## Y4Te3Se2S2 in C2/m
r²SCAN+rVV10 results
theoretical dE_g^dir/d ln V: 1.65 eV
incompressibility K: 52.9 GPa

## c-Zr<sub>3</sub>N<sub>4</sub>, aluminum incorporated on the zirconium sublattice (Al<sub>Zr</sub>)
r²SCAN with HSE06 band edges results
charge-state transition level (+1/-1) referenced to the VBM: 0.19 eV
charge-state transition level (+1/-1) under the CBM: 1.37 eV

## Mn<sub>2</sub>FePdNi<sub>2</sub> in P4mm, tetragonal
BEEF-vdW results
electronic DOS in a window of about ±0.2 eV centered on the Fermi energy: 0.752 states/eV per atom
spin polarization near E<sub>F</sub>: -59.55 %
max. atomic spin moment m<sub>s</sub>: 3.713 Bohr magnetons

## K3VO4 in P213, (221) surface
r²SCAN results
remark: perhaps lowered by a distortion
γ<sub>surf</sub>: 0.38 J m⁻²

## Sc<sub>4</sub>In<sub>2</sub>O<sub>9</sub> in P-3c1, trigonal
r²SCAN results
V/N: 12.1 Å3/atom

## MgGa<sub>2</sub>SiN<sub>4</sub> in Pmn2<sub>1</sub>, orthorhombic
r²SCAN+rVV10 results
D<sub>calc</sub>: 4.71 g/cm^3
E<sub>hull</sub> (compound itself excluded from the hull): 6 meV/atom
cohesive energy: 5.03 eV atom⁻¹

## Mg4NiO5 in R-3m, temperature: 300
Boltzmann equation in r²SCAN+U results
r2SCAN+U BTE mode-averaged phonon linewidth normalized by frequency at 300 K: 0.86 %

## Hf<sub>3</sub>TiV<sub>8</sub> in Cm, monoclinic
r²SCAN results
absolute local spin moment on Ti including SOC: 0.55 Bohr magnetons
net spin moment with SOC: 3.90 μB per formula unit

## CuCo<sub>5</sub>Te<sub>8</sub> in F-43m, cubic
r²SCAN results
zz component of the Cu electric-field-gradient tensor in its principal axis system: 0.00 ×10²¹ V/m²

## CaAuZn in Imma, orthorhombic, random substitutional alloy
r²SCAN results
V/N: 21.4 Å3/atom

## Rb2VCl4F2 in C2/m
r²SCAN+U+rVV10 shifted to the HSE06 gap results
optical absorption edge at 1 μm⁻¹ (direct transitions only): 3.65 eV
theoretical E<sub>onset</sub> − E<sub>g</sub>: 0.64 eV
optical absorption edge at 10 μm⁻¹ (direct transitions only): 3.90 eV
589 nm absorption coefficient due to k-conserving transitions: 0.00 per μm
ideal solar cell efficiency for a 0.5 μm thick absorber with direct absorption only: 0.9 %

## Ag<sub>5</sub>Sn in C2, monoclinic, (100) in-plane biaxial strain of -1%
PET-MAD-S 1.6 (machine-learned potential) results
remark: without LO-TO splitting
highest phonon wavenumber at q = 0 (without LO–TO splitting): 160 cm⁻¹

## Lu3AlO6 in Cmc21, interstitial H, in the growth that favours it most
r²SCAN with HSE06 band edges results
E<sub>f</sub>(q = +1, E<sub>F</sub> = E<sub>VBM</sub>): -1.41 eV
E<sub>f</sub>(q = -1, E<sub>F</sub> = E<sub>VBM</sub>): 5.21 eV

## Eu<sub>2</sub>HoTaO<sub>6</sub> in P2<sub>1</sub>/c, monoclinic, neutral europium vacancy (V<sub>Eu</sub>), under europium-rich conditions
r²SCAN results
unrelaxed defect formation energy: 3.92 eV
change of net moment without the 4f moments of Ho: 6.90 μB

## cubic perovskite CsCaF<sub>3</sub> in Pm-3m, cubic, (100) slab
r²SCAN results
γ<sub>surf</sub>: 0.43 J m⁻²

## β-MgPd3 in Pm-3m, (110) surface, ending in 2 Pd over MgPd
r²SCAN results
electron work function: 4.52 eV

## MgBe<sub>3</sub>Se<sub>4</sub> in Amm2, orthorhombic
HSE06 with spin-orbit coupling where it matters, at 300 K results
hole density-of-states effective mass (HSE06): 0.78 m₀

## Ge<sub>3</sub>As<sub>2</sub>Sb in C2/m, monoclinic, (001) in-plane biaxial strain of +1.5%
optPBE-vdW results
elastic strain energy: 2.864 meV/atom
half-trace of the in-plane stress tensor (compression negative): 1.168 GPa

## Zn2NiMn3O8 in C2/m
r²SCAN+U results
average electron effective mass: 0.94 m₀

## Zr<sub>3</sub>As<sub>2</sub>P in Immm, orthorhombic
r²SCAN results
absorptive part ε<sub>2</sub> of the interband dielectric function averaged from 800 to 2500 nm: 24

## Ti10Ga6N in P-31m
r²SCAN results
bulk modulus B: 134 GPa

## TaCu<sub>2</sub>Al<sub>5</sub> in I4/mmm, tetragonal, under 6 GPa
PET-OMAD-S (machine-learned potential) results
second-order elastic constant C<sub>44</sub>: 90.98 GPa
ν (Hill average): 0.312
longitudinal sound velocity v<sub>l</sub> (polycrystalline): 5.873 km s⁻¹
polycrystalline transverse sound velocity: 3.069 km s⁻¹
θ<sub>D</sub>^el: 427.7 K

## Y<sub>3</sub>Sn<sub>2</sub>Si<sub>2</sub> in C2/m, monoclinic
r²SCAN results
Drude plasma frequency: 3.30 eV
rms band velocity at the Fermi level: 4.89 ×10⁵ m/s
ρλ: 23.5 ×10⁻¹⁶ Ω m²
plasma frequency along the direction where it is lowest: 2.91 eV
ħω_p (max): 3.66 eV
resistivity × MFP along the best axis: 18.5 ×10⁻¹⁶ Ω m²

## Y<sub>2</sub>Se<sub>3</sub> in C2/m, monoclinic
r²SCAN+rVV10 results
elastic tensor component C<sub>44</sub>: 32.7 GPa
elastic tensor component C<sub>55</sub>: 33.0 GPa
elastic tensor component C<sub>66</sub>: 30.6 GPa
elastic tensor component C<sub>15</sub>: -7.2 GPa
elastic tensor component C<sub>25</sub>: 7.1 GPa
elastic tensor component C<sub>35</sub>: 0.3 GPa